Simulation summary

MgHgPt3Si (R3m)
functional: DFT-PBEsol
unit cell volume (hexagonal axes, Z = 3): 292.0 Å³

tetragonal Ba2SiO4 (I4/mmm)
functional: SevenNet-l3i5 (machine-learned potential)
unit-cell volume: 203.4 Å³
number of atoms in the cell: 14

orthorhombic SmPtGe2 (Immm)
functional: DFT (r2SCAN)
unit-cell volume: 633.0 Å³
number of formula units Z: 8

chalcopyrite AgInSe2 (I-42d)
functional: r2SCAN+D4
unit cell volume: 444.0 Å³
number of formula units Z: 4

monoclinic MgAs2O4 (P21/c)
functional: DFT (r2SCAN)
conventional cell volume: 413.6 Å³
number of formula units Z: 4

monoclinic BeSiN2 (P21/c)
functional: DFT (r2SCAN)
conventional cell volume: 138.7 Å³
number of atoms in the cell: 16
volume per atom: 8.670 Å³

cubic AlN (F-43m)
functional: MACE-MPA-0 (machine-learned potential)
conventional cell volume (8 atoms): 85.68 Å³

monoclinic ordered In0.75Ga0.25As0.25P0.25Sb0.5 (Cm)
functional: r2SCAN+SOC
unit cell volume (16 atoms): 470.6 Å³
volume per atom: 29.41 Å³

phi-AgIn2 (I4/mcm)
functional: HSE03
volume of the unit cell (12 atoms): 274.4 Å³

trigonal Ga4N3P (P3m1)
functional: DFT (LDA)
unit cell volume (Z = 1): 104.7 Å³

triclinic NbS2F2 (P-1)
functional: rVV10
conventional cell volume (Z = 2): 169.6 Å³

Hf2In4Ga (P4/mbm)
functional: DFT (r2SCAN)
conventional cell volume: 310.5 Å³
number of formula units Z: 2

hexagonal UPdIn (P-62m)
functional: SevenNet-0 (machine-learned potential)
volume of the unit cell (9 atoms): 199.5 Å³

ZnAlSbTe (R3m)
functional: HSE06+D3
volume of the unit cell (hexagonal axes, Z = 3): 334.1 Å³
volume per atom: 27.84 Å³

orthorhombic Mg5Zr3Ta (Imm2)
functional: DFT-PBEsol
unit cell volume: 387.1 Å³
number of atoms in the cell: 18
volume per atom: 21.51 Å³

hexagonal YMn2Al9 (P6/mmm)
functional: DFT (r2SCAN)
unit-cell volume: 196.1 Å³
number of atoms in the cell: 12